Calculated properties

| crystal | space group | method | S<sub>11</sub> + S<sub>12</sub> at 0 K [1/TPa] | 0 K compliance matrix element S<sub>13</sub> [1/TPa] | 0 K compliance matrix element S<sub>33</sub> [1/TPa] |
|---|---|---|---|---|---|
| Cu<sub>2</sub>InGaSe<sub>4</sub> | I-4, no. 82 | r2SCAN | 13.7 | -8.40 | 21.8 |